Calculated properties

PBEsol on HSE06 bands + SOC gives 3C-SiC (F-43m) (-1% uniaxial strain along [001]) a direction-averaged μe at room temperature of 2652 cm² V⁻¹ s⁻¹, an electron mobility parallel to the applied stress at room temperature of 1007 cm² V⁻¹ s⁻¹, an average electron mobility perpendicular to the stress at room temperature of 3474 cm² V⁻¹ s⁻¹, a hole mobility μh at room temperature (averaged over directions) of 245.9 cm² V⁻¹ s⁻¹, a longitudinal hole mobility μh (along the stress, T = 300 K) of 251.8 cm² V⁻¹ s⁻¹ and a mean transverse hole mobility μh (⊥ loading axis, T = 300 K) of 242.9 cm² V⁻¹ s⁻¹. When unstrained SiC (3C, F-43m) is measured, the electron mobility is 1000 cm²/(V s) (300 K, Hall mobility) and the hole mobility is 40 cm²/(V s) (300 K, maximum).
GGA-PBEsol gives tetragonal BTO (P4mm, #99) (+3.6% shear deformation between [110] and [001]) a static εr of 53.9. Experimentally, unstrained BaTiO3 (perovskite, P4mm) has a static permittivity of 1700 (ceramic).